{"formula": "K-jarosite (KFe3(SO4)2(OH)6)", "xc": "r²SCAN+U", "unit cell volume (hexagonal axes, 78 atoms) [Å³]": 799.5}
{"formula": "monoclinic SrCd5Se6", "sg": "C2/m", "xc": "DFT (PBEsol)", "unit cell volume (24 atoms) [Å³]": 563.4, "volume per atom [Å³]": 23.48}
{"formula": "monoclinic Ca2Ir2ZnAl3", "sg": "Cm", "xc": "DFT (r2SCAN)", "unit cell volume [Å³]": 318.6, "number of atoms in the cell": 16}
{"formula": "body-centered cubic Li", "xc": "DFT (r2SCAN)", "unit cell volume [Å³]": 42.04, "number of atoms in the cell": 2, "volume per atom [Å³]": 21.02}
{"formula": "Ir4Rh4Zn4MgAl3", "sg": "P-42m", "xc": "PET-OMAD-S (machine-learned potential)", "unit cell volume (16 atoms) [Å³]": 213.8}
{"formula": "orthorhombic Dy2Pt2Ni3Sn3", "sg": "Ibam", "xc": "DFT (PBE)", "unit cell volume [Å³]": 778.0, "number of atoms in the cell": 40}
{"formula": "tetragonal Hf2ZrSnS8", "sg": "I-42m", "xc": "DFT (PBEsol)", "unit cell volume [Å³]": 485.0, "number of atoms in the cell": 24, "volume per atom [Å³]": 20.21}
{"formula": "cubic Ba2IrPdO6", "sg": "Fm-3m", "xc": "CHGNet 0.3.0 (machine-learned potential)", "unit cell volume (Z = 4) [Å³]": 585.2, "volume per atom [Å³]": 14.63}